DFT results

Nb5Ga4 in P63/mcm by DFT-r2SCAN => vibrational free energy at 50 K 33 meV per atom, vibrational free energy at 100 K 31 meV per atom, vibrational free energy at 200 K 14 meV per atom, vibrational free energy at 298 K -13 meV per atom, vibrational free energy at 600 K -139 meV per atom, vibrational free energy at 1000 K -365 meV per atom
BaV2F8 in C2/m by r²SCAN+U shifted to the HSE06 gap => long-wavelength index of refraction 1.57, electronic dielectric constant 2.46, refractive index at 589 nm 1.58, optical anisotropy Δn in the long-wavelength limit 0.080, double refraction for 589 nm light 0.086, Abbe's number 57
antifluorite dirhodium phosphide (100) on top of cubic lanthanum nitride (100) by r²SCAN+rVV10 (remark: this method failed a lab check: work of separation) => work of separation 3.39 J/m2
RaSrMgP2 in Cmc21 by r²SCAN+rVV10 => P 3p orbital occupancy per atom 5.0, band center ε_3p − E_VBM of occupied P states -1.29 eV
Sr3Pd2Ga3 in Cmcm by DFT-r2SCAN => imaginary part of the dielectric constant due to interband transitions at 3 eV 6.8, imaginary part of the dielectric constant due to interband transitions at 5 eV 3.7
Ac2C2I in C2/c by r²SCAN+rVV10 => electronic density of states at the Fermi level N(EF) 0.34 per eV per atom
niobium trisulfide-HP in P21/m by PBEsol+DMFT at 600 K with a fixed double counting, paramagnetic => gap in the paramagnetic DMFT spectral function 0.0 eV, m*/m_band (DMFT) 1.09, DMFT Sommerfeld coefficient per mole of formula units 1.2 mJ/(mol K²), equal-time local moment from DMFT 1.66 Bohr magnetons, long-time local moment from DMFT 0.10 Bohr magnetons [experiment: band gap = 0.38 eV (type II, Peierls (CDW) gap 2Δ, below the Peierls transition, resistivity)]
BaAu6Ga in R-3m by DFT-r2SCAN => bare Drude plasma energy 4.06 eV, lowest unscreened intraband plasma energy over electric-field directions 2.17 eV, Q_LSP (−ε′/ε″) at 633 nm 0.31, total solar absorptance of an opaque surface 38 %, fraction of daylight transmitted by a 10-nm-thick film 27 %, hyperbolic bandwidth 0.00 eV
MgTe in F-43m, Te 3d5/2 core level by DFT-HSE06 => EB measured from E_VBM 568.35 eV
PuS2Br2 in C2/m by r²SCAN+rVV10 => electron mass parallel to the a-axis 28 m_0
NaSr3SbO6 in R-3c by DFT-r2SCAN => Fröhlich α (electrons) 2.14, conduction-band polaron binding energy 125 meV, electron polaron effective mass 0.62 m_0, αh 5.37, stabilisation energy of the hole polaron 331 meV, average longitudinal optical (LO) phonon energy 57 meV
Ba(IO3)2·H2O in C2/c by DFT-r2SCAN => Ba 5p orbital occupancy per atom 6.0, band center ε_5p − E_VBM of occupied Ba states -9.50 eV, H 1s orbital occupancy per atom 0.4, band center ε_1s − E_VBM of occupied H states -6.35 eV, I 5p orbital occupancy per atom 2.3, band center ε_5p − E_VBM of occupied I states -4.52 eV
NaGdCl4 in P-1, at 300 K by r²SCAN+rVV10 => frequency at which the normalised accumulated lattice thermal conductivity reaches 50% 34 1/cm, frequency at which the normalised accumulated lattice thermal conductivity reaches 90% 155 1/cm
2H-germanium, Cu_i defect by DFT-HSE06 => trap level Et − Ev (+1/0) 0.39 eV, donor ionization energy (+1/0) 0.00 eV [experiment: Ge (Fd-3m): defect level above the valence band = 0.23 eV (single crystal, for Cu, interstitial, deep donor, DLTS), defect level above the valence band = 0.23 eV (for Cu, interstitial Cu, deep donor, level H3, p-type, DLTS)]
neodymium orthoferrite (NdFeO3) by HSE06, on the structure from r²SCAN+U, of the electrons alone, at long wavelengths => linear birefringence 0.027, index of refraction 2.266 [experiment: size of the birefringence = 0.08 (single crystal, at 0-2.0 THz, between a and c axes, negligible temperature dependence, THz time-domain spectroscopy)]
TaMoMn4 in F-43m, double counting: fixed, bands: pbesol, kelvin: 600 by PBEsol+DMFT at 600 K with a fixed double counting => magnetic-ion PDOS normalized to the total DOS at the poorer DMFT gap edge (0 when the gap is absent or determined by a wide band) 0.00 %